Compound	Space group	Case	Method	Remark	Result
InScTe2	R-3m	-	r²SCANh	-	atomic volume 30.9 A^3/atom
fcc Ag (100) on top of tetragonal SnO2 (110)	-	-	r²SCAN+rVV10	this method failed a lab check: work of separation	W_sep 1.30 J m⁻²
CuBaGe	Pnma	-	DFT (r2SCAN)	-	absorption cross section per unit volume of a small sphere in water from 400 to 700 nm 21 μm²/μm³; absorption cross section per unit volume of a small sphere in water from 700 to 1350 nm 5.7 μm²/μm³
C12H24Ba2Cl2N4NiO18	P-1	-	r²SCAN+U+rVV10	-	on-site magnetic moment m_Ni 1.70 μB
Be2GeSiP4	I-4	-	r²SCAN + spin-orbit coupling	-	undoped thermopower at 600 K with ∇T along a -2 uV/K; undoped thermopower at 900 K with ∇T along a 61 uV/K; Seebeck tensor component Scc at 600 K without doping 140 uV/K; Seebeck tensor component Scc at 900 K without doping 183 uV/K
Mg5Ge2Bi2	Cmce	-	DFT (r2SCAN)	-	real part of the dielectric function at 633 nm 7.4; imaginary permittivity ε″ at 633 nm 27
CaTiPb2O6	P4mm	-0.75% biaxial strain in the (001) plane	hybrid DFT (HSE06)	-	computed smallest direct gap 3.131 eV
Sn5GaIn6	Immm	119Sn Mössbauer parameters	DFT (r2SCAN)	-	mean isomer shift δ with respect to CaSnO3 or SnO2 2.65 mm/s
Ga2Cu2Se3S	C2	-	DFT (r2SCAN)	-	r2SCAN electronic dielectric constant 8.82
CaB2C2	P4/mbm	-	DFT (r2SCAN)	-	(ρλ)_max (worst transport axis) 46.2 ×10⁻¹⁶ Ω m²
InAu5	P-62m	-	DFT (LDA)	-	lowest optical-branch frequency at the BZ center (negative for an imaginary mode) 61.44 cm⁻¹
orthorhombic Sr2Nb2O7 (010) on top of CaFe2O4-type SrY2O4 (001)	-	-	r²SCAN+rVV10	-	W_sep 0.867 J m⁻²; shortest interatomic distance across the interface 2.39 angstrom; dipole potential step across the interface 0.101 eV